Simulation summary

- BaP₂O₆ (No. 19), neutral barium vacancy, Ba-rich: r2SCAN ΔE_f 12.8 eV
- YRhZn₄ (No. 216), neutral zinc vacancy, 24-atom cell, from the pure elements: revTPSS (remark: doubtful: it includes the strain energy of another functional's geometry) ΔE_f 1.8 eV
- MnPt₂Se₆, neutral platinum vacancy in a sheet, 27-atom cell, from the pure elements: PBEsol ΔE_f 2.6 eV
- Y₅InAl₂ (No. 69), neutral indium vacancy, 32-atom cell, from the pure elements: LDA (remark: doubtful: it includes the strain energy of another functional's geometry) ΔE_f 3.1 eV
- Ni₃InSnS₂ (No. 166), neutral tin antisite on the indium site, 28-atom cell, from the pure elements: SCAN (remark: doubtful: it includes the strain energy of another functional's geometry) ΔE_f 0.4 eV
- LaFeCoB2 (I-4m2), neutral B vacancy, 25-atom cell, from the pure elements: r²SCAN+rVV10 ΔE_f 2.4 eV
- La3PdIn11 (P4/mmm), neutral La vacancy (12-fold site), 30-atom cell, from the pure elements: BEEF-vdW (remark: doubtful: it includes the strain energy of another functional's geometry) ΔE_f 2.5 eV
- SrHg₃ (No. 194), neutral mercury vacancy, Hg-rich: r2SCAN ΔE_f 0.6 eV
- AlSnS2 (R-3m), neutral S vacancy, 28-atom cell, from the pure elements: LDA (remark: doubtful: it includes the strain energy of another functional's geometry) ΔE_f 1.6 eV
- AgCu₇ (No. 65), neutral interstitial carbon, 32-atom cell, Cu-rich: r²SCAN+D4 ΔE_f 2.3 eV
- IrAgCu₆ (No. 123), neutral copper vacancy (next to 2 Ag, 8 Cu and 2 Ir), 32-atom cell, from the pure elements: TM (remark: doubtful: it includes the strain energy of another functional's geometry) ΔE_f 1.7 eV
- Ag2SnTeS2 (Imm2), neutral Te vacancy, Te-rich: r²SCAN+rVV10 ΔE_f 1.6 eV
- Hf₅Ga₂N₃ (No. 166), neutral hafnium vacancy (site 3 of 3), 40-atom cell, from the pure elements: r²SCAN+SOC (remark: doubtful: it includes the strain energy of another functional's geometry) ΔE_f 2.5 eV
- Ti₅InGa₂ (No. 140), neutral indium antisite on the titanium site (14-fold site), 32-atom cell, from the pure elements: optPBE-vdW (remark: doubtful: it includes the strain energy of another functional's geometry) ΔE_f 0.7 eV
- CrZrCN (R3m), neutral N vacancy, 28-atom cell, from the pure elements: HSE06 (remark: not the ground state; doubtful: it includes the strain energy of another functional's geometry) ΔE_f 2.2 eV
- Mn₂SCl₂ (No. 12), neutral chlorine vacancy, 30-atom cell, from the pure elements: rVV10 ΔE_f 3.5 eV
- BiInSe (Pnma), neutral Bi vacancy, Bi-rich: r²SCAN+rVV10 ΔE_f 1.9 eV
- HfZrS2Te2, neutral Hf vacancy in a sheet, 36-atom cell, from the pure elements: AM05 (remark: doubtful: it includes the strain energy of another functional's geometry) ΔE_f 6.0 eV
- LiThBiTe (No. 164), neutral tellurium vacancy, Te-rich: r²SCAN+D4 ΔE_f 4.2 eV
- Ba₂CaSnSe₄ (No. 10), neutral tin vacancy, Sn-rich: r²SCAN+rVV10 ΔE_f 2.3 eV
- HfAl₈C₇ (No. 166), neutral aluminum vacancy, Al-rich: r2SCAN ΔE_f 4.4 eV
- Ca₅As₃ (No. 193), neutral calcium vacancy, site 4d at 1/3 2/3 0, Ca-rich: r²SCAN+rVV10 ΔE_f 1.5 eV
- CaMn₂As₂ (No. 164), neutral manganese vacancy, Mn-rich: r2SCAN ΔE_f 1.4 eV
- Pt₉ZnIn₂ (No. 123), neutral platinum vacancy (site 1 of 4), 24-atom cell, from the pure elements: PET-OMAD-S (machine-learned potential) ΔE_f 1.6 eV